Computed values

r2SCAN predicts that Hf3O in R-3c, rhombohedral has a unit cell volume (hexagonal axes, Z = 6) of 411.4 Å³.